When the hafnium vanadium zirconium sulfide HfVZr2S8 (C2/m, monoclinic) is calculated with DFT (PBE), the conventional cell volume is 535.1 Å³ and the number of atoms in the cell is 24.